| Formula | Symmetry | Functional | Result |
|---|---|---|---|
| TaPdGe | P-62m | PET-OMAD-S (machine-learned potential) | volume of the conventional unit cell 139.5 Å³; number of atoms in the cell 9 |
| Sn2Si8GeC | Cm | PBEsol | volume of the conventional unit cell 491.5 Å³; number of formula units Z 2 |
| La3YSb4Te4 | P4mm | r²SCAN+rVV10 | volume of the conventional unit cell (12 atoms) 364.1 Å³; volume per atom 30.34 Å³ |
| Y2MnFe3Al4C2 | Fmmm | r2SCAN | volume of the conventional unit cell (Z = 4) 655.4 Å³; volume per atom 13.65 Å³ |
| wurtzite CdSe | - | Stillinger-Weber (force field) | volume of the conventional unit cell 110.7 Å³; number of formula units Z 2 |
| HgZn6Te7 | R3m | r2SCAN | volume of the conventional unit cell (hexagonal axes, Z = 3) 1239 Å³ |
| TiSnO4 | I-4m2 | r2SCAN | volume of the conventional unit cell 151.4 Å³; number of atoms in the cell 12 |
| Cd4AlPTe4 | I-4 | r²SCAN+rVV10 | volume of the conventional unit cell 631.0 Å³; number of atoms in the cell 20 |